DFT results

Q: What does DFT (r2SCAN) give for cubic AlY₇ (Fm3̄m, #225)?
A: The 400–700 nm absorption cross section per volume of a sphere in water in the small-particle limit is 25 μm²/μm³ and the 700–1350 nm absorption cross section per volume of a sphere in water in the small-particle limit is 5.0 μm²/μm³.